First-principles data

| compound | space group | system | method | remark | result |
|---|---|---|---|---|---|
| HfTiIr2Co2Zn2 | #115 | neutral vacant cobalt site, supercell size: 32 atoms, reference: pure elements | MACE-MPA-0 (machine-learned potential) | - | E_f 0.67 eV |
| ZnIn4P4S | #160 | sodium at an interstitial site | the study of a defect (r²SCAN, against HSE06's band edges) | - | E_form (mid-gap Fermi level, growth conditions favoring the defect) 0.01 eV; interstitial E_f at EF = Eg/2 (elemental chemical potential) -1.01 eV |
| tungstenite (tungsten(IV) sulfide) | #194 | pair made of a tantalum substitutional on tungsten and a chlorine substitutional on sulfur | HSE | - | pairing energy (positive means attraction) for Fermi level at the valence band maximum 0.77 eV; pairing energy (positive means attraction) for Fermi level in the middle of the gap 0.77 eV; pairing energy (positive means attraction) for Fermi level at the conduction band minimum 0.38 eV; pairing energy (positive means attraction) for neutral pair from neutral constituents 1.89 eV |
| Co3TeO8 | #166 | - | r²SCAN+U+rVV10 | may be too low, without LO-TO splitting | highest phonon frequency ω_max 678 cm^-1 |
| 2H-molybdenum(IV) sulfide | - | bismuth substitutional on sulfur, in the growth regime where the defect forms most readily | r²SCAN+rVV10 with HSE06 band edges | - | defect formation energy with EF halfway between the VBM and CBM 0.85 eV |
| Y2Ru3Zn | #166 | - | r²SCAN | - | ρλ along the worst axis 16.8 ×10⁻¹⁶ Ω m²; degree of transport spin polarisation -21 % |
| YMoN3 | #15 | - | Boltzmann equation in r²SCAN | - | proportion of κL due to wave-like phonon tunnelling at 300 K (Boltzmann equation, r2SCAN) 6.28 %; κph anisotropy ratio (max/min, 300 K, r2SCAN-BTE) 2.04; minimum over directions of the lattice thermal conductivity κl at 300 K from r2SCAN Boltzmann transport 4.22 W/m-K; mode-averaged phonon linewidth normalized by frequency at 300 K with the r2SCAN meta-GGA 1.8 %; r2SCAN direction-averaged lattice thermal conductivity κL at 300 K 6.02 W/m-K |
| CuSbS3 | #148 | sulfur-on-antimony antisite, in the growth regime where the defect forms most readily | r²SCAN+rVV10 with HSE06 band edges | - | formation energy in the -1 charge state with the Fermi level at the valence band maximum 2.63 eV |